Computed values

DFT (r2SCAN) gives Ni8Zn2N3 (Cmmm) a unit-cell volume (Z = 2) of 262.9 Å³ and a volume per atom of 10.11 Å³.
WC gives CsScS2 (R3m) a volume of the unit cell (hexagonal axes, Z = 3) of 299.8 Å³ and a volume per atom of 24.99 Å³.
optB88-vdW predicts that orthorhombic copper monotelluride has a unit-cell volume of 98.03 Å³ and a number of formula units Z of 2.
DFT (r2SCAN) predicts that Cu4SnPbSe6 (Cm) has a conventional cell volume (Z = 2) of 572.0 Å³.
DFT (r2SCAN) gives Ag8SbP2 (C2/m) a unit cell volume of 416.0 Å³ and a number of formula units Z of 2.
DFT (r2SCAN) gives W2Ta3Ni (Cm) a volume of the conventional unit cell of 195.0 Å³ and a number of formula units Z of 2.
DFT (r2SCAN) gives double perovskite LiLa2SbO6 a unit cell volume (Z = 2) of 257.4 Å³.
PET-OMAD-S (machine-learned potential) gives MgCdZn2TeS3 (Cm) a unit cell volume of 375.3 Å³, a number of formula units Z of 2 and a volume per atom of 23.46 Å³.
SevenNet-l3i5 (machine-learned potential) predicts that A15 Nb3Sb has a unit-cell volume of 149.9 Å³, a number of formula units Z of 2 and a volume per atom of 18.74 Å³.
DFT (PBEsol) predicts that ordered Cd0.125Zn0.875O (P3m1) has a conventional cell volume (16 atoms) of 197.5 Å³.
r2SCAN+rVV10 gives La2SbO5 (Pnma) a volume of the conventional unit cell (Z = 8) of 975.4 Å³.
r2SCAN0 predicts that full-Heusler Mn2VAl has a cell volume V (16 atoms) of 246.9 Å³ and a volume per atom of 15.43 Å³.
DFT (PBEsol) gives Cs2AgTlCl2F4 (I4/mmm) a volume of the unit cell (20 atoms) of 459.2 Å³ and a volume per atom of 22.96 Å³.
r2SCAN+U+rVV10 gives Fr3TiCl6 (C2/c) a cell volume (40 atoms) of 1512 Å³ and a volume per atom of 37.79 Å³.
DFT (r2SCAN) predicts that Ni12Al3Ge (P4/mmm) has a unit cell volume of 175.7 Å³ and a number of atoms in the cell of 16.
PET-OMat-S (machine-learned potential) predicts that Nb5Cr (Cmmm) has a cell volume V of 207.0 Å³, a number of atoms in the cell of 12 and a volume per atom of 17.25 Å³.
DFT (PBE) predicts that Na6CTe (P-6m2) has a cell volume V (Z = 1) of 207.5 Å³.
PET-MAD-S 1.6 (machine-learned potential) gives TaWO4 (Cmmm) a unit-cell volume of 136.5 Å³, a number of formula units Z of 2 and a volume per atom of 11.38 Å³.
DFT (r2SCAN) predicts that SiO2N (Fdd2) has a unit cell volume of 1965 Å³ and a number of atoms in the cell of 128.
DFT (r2SCAN) predicts that Zr4In2CO (P-3m1) has a unit cell volume (8 atoms) of 143.0 Å³.
r2SCAN+D3(BJ)-ATM predicts that Sc2CuS (Cmcm) has a volume of the unit cell of 280.0 Å³, a number of formula units Z of 4 and a volume per atom of 17.50 Å³.
OFR2 predicts that L10 FePt (P4/mmm) has a volume of the unit cell of 27.07 Å³ and a number of formula units Z of 1.
hybrid DFT (HSE06) gives MoNb2TaC4 (Pmm2) a unit cell volume (8 atoms) of 86.38 Å³.
PET-MAD-S 1.6 (machine-learned potential) gives Ag2HgSiSe4 (Pmn21) a unit cell volume (16 atoms) of 413.3 Å³.